Simulation summary

DFT-r2SCAN run on CsBe₂F₅ in #213 finished: distance between the nearest beryllium and fluorine atoms = 1.48 Å, distance between the nearest cesium and fluorine atoms = 3.25 Å
DFT-r2SCAN run on La₂GeO₄Se in #57 finished: distance between the nearest germanium and oxygen atoms = 1.76 Å, distance between the nearest lanthanum and oxygen atoms = 2.52 Å, distance between the nearest lanthanum and selenium atoms = 3.09 Å
DFT-r2SCAN run on Sc3MnAl3Si2 in P-62m finished: distance between the nearest aluminum and silicon atoms = 2.57 Å, distance between the nearest manganese and aluminum atoms = 2.57 Å, distance between the nearest scandium and manganese atoms = 2.78 Å
DFT-r2SCAN run on La₂PtCu₃ in #69 finished: NN Cu–Cu separation = 2.43 Å, distance between the nearest platinum and copper atoms = 2.56 Å, distance between the nearest lanthanum and copper atoms = 3.13 Å, distance between the nearest lanthanum and platinum atoms = 3.13 Å
DFT-r2SCAN run on SiO2 in Pm-3m finished: distance between the nearest silicon and oxygen atoms = 1.60 Å
DFT-r2SCAN run on calciborite (CaB₂O₄) finished: distance between the nearest boron and oxygen atoms = 1.36 Å, distance between the nearest calcium and oxygen atoms = 2.30 Å
r²SCAN+rVV10 run on CrUS₄ in #10 finished: distance between the nearest chromium and sulfur atoms = 2.41 Å, distance between the nearest uranium and sulfur atoms = 2.57 Å
DFT-r2SCAN run on YZrP2 in R-3m finished: distance between the nearest zirconium and phosphorus atoms = 2.68 Å, distance between the nearest yttrium and phosphorus atoms = 2.79 Å
r²SCAN+rVV10 run on Y₆AuBi₂ in #189 finished: distance between the nearest yttrium and gold atoms = 2.94 Å, distance between the nearest yttrium and bismuth atoms = 3.24 Å
DFT-r2SCAN run on KIO4 in I41/a finished: distance between the nearest iodine and oxygen atoms = 1.78 Å, distance between the nearest potassium and oxygen atoms = 2.78 Å
r²SCAN+rVV10 run on Ba₂LaIn₂Sb₄ in #12 finished: distance between the nearest indium and antimony atoms = 2.84 Å, distance between the nearest lanthanum and antimony atoms = 3.28 Å, distance between the nearest barium and antimony atoms = 3.64 Å
DFT-r2SCAN run on CoPd2Pt2 in I4/mmm finished: distance between the nearest cobalt and platinum atoms = 2.62 Å, NN Pd–Pd separation = 2.72 Å
DFT-r2SCAN run on Sc₄Mo₃ in #67 finished: NN Mo–Mo separation = 2.68 Å, distance between the nearest scandium and molybdenum atoms = 2.77 Å
DFT-r2SCAN run on La₂RhIrP₂O₂ in #115 finished: distance between the nearest iridium and phosphorus atoms = 2.36 Å, distance between the nearest lanthanum and oxygen atoms = 2.36 Å, distance between the nearest rhodium and phosphorus atoms = 2.36 Å
DFT-r2SCAN run on Sr₃Ga₄Al₂ in #12 finished: NN Ga–Ga separation = 2.62 Å, distance between the nearest gallium and aluminum atoms = 2.64 Å, distance between the nearest strontium and gallium atoms = 3.19 Å
r²SCAN+rVV10 run on CsHoCdTe₃ in #63 finished: distance between the nearest cadmium and tellurium atoms = 2.78 Å, distance between the nearest holmium and tellurium atoms = 3.10 Å, distance between the nearest cesium and tellurium atoms = 3.82 Å